First-principles data

When YCo2Ga (R-3m) is calculated with r²SCAN, the total magnetic moment per formula unit is 3.2 μ_B.
When FeMn2Pt3 (P3m1) is calculated with PBEsol (remark: not the ground state), the total spin moment is 10.60 μB per formula unit.
We ran r2SCAN+rVV10 on BiAg$_2$XeF$_{11}$ (C2/c, #15) and found that its total magnetic moment per formula unit is 0.00 μ_B.
When CuCo$_2$Ti$_3$ (P$\bar{3}$m1, #164) is calculated with WC (remark: another spin order may be lower), the net moment is 0.96 μB/formula unit.
When silver(I) chloride (P6$_3$/mmc, #194) is calculated with r2SCAN+rVV10, the net moment is 0.00 μB/formula unit.
When ZnSi$_2$Te (I$\bar{4}$2d, #122) is calculated with HSE06+D3, the magnetic moment is 0.00 μB per formula unit.
When TaEuSr2O6 (R-3, rhombohedral) is calculated with r²SCAN, the magnetic moment per formula unit is 6.0 μB.
We ran r2SCAN+U on Y2CuO4 (Cmce) and found that its total spin moment is 0.00 μB/formula unit.